{"formula": "ordered Ga₀.₆In₀.₄Bi", "sg": "I-4m2, #119", "xc": "DFT-LDA", "cell volume V (20 atoms) [Å³]": 659.0}
{"formula": "ZnCrF4", "sg": "P3", "xc": "r²SCAN+U", "cell volume V [Å³]": 871.2, "number of formula units Z": 12, "volume per atom [Å³]": 12.10}
{"formula": "CaScRuH₆", "sg": "F-43m, #216", "xc": "r²SCAN", "cell volume V (Z = 4) [Å³]": 334.1}
{"formula": "Ca₂YZrAs₄", "sg": "P2/m, #10", "xc": "r²SCAN", "cell volume V (8 atoms) [Å³]": 195.1, "volume per atom [Å³]": 24.39}
{"formula": "MgZn3Cd2S4Se2", "sg": "P1", "xc": "HSE", "cell volume V [Å³]": 277.6, "number of formula units Z": 1, "volume per atom [Å³]": 23.13}
{"formula": "Ra2AcTaO6", "sg": "Fm-3m", "xc": "HSE", "cell volume V [Å³]": 696.8, "number of atoms in the cell": 40, "volume per atom [Å³]": 17.42}
{"formula": "KAg(NO₃)₂ (silver potassium nitrate)", "sg": "C2/c, #15", "xc": "r²SCAN", "cell volume V [Å³]": 581.6, "number of atoms in the cell": 40, "volume per atom [Å³]": 14.54}
{"formula": "KBiTi2O6", "sg": "Pmm2", "xc": "GGA-PBE", "cell volume V (Z = 1) [Å³]": 139.6}
{"formula": "GeIBr2", "sg": "C2/m", "xc": "rev-vdW-DF2", "cell volume V (16 atoms) [Å³]": 607.2}
{"formula": "Pb3SnS2Se2", "sg": "Pmmm", "xc": "PET-OMAD-S (machine-learned potential)", "cell volume V [Å³]": 212.7, "number of formula units Z": 1, "volume per atom [Å³]": 26.59}
{"formula": "Cs₂Cu₃InS₄", "sg": "C222, #21", "xc": "r²SCAN+rVV10", "cell volume V (20 atoms) [Å³]": 453.0}
{"formula": "AuAlS₂", "sg": "I-42d, #122", "xc": "HSE", "cell volume V (Z = 4) [Å³]": 334.4, "volume per atom [Å³]": 20.90}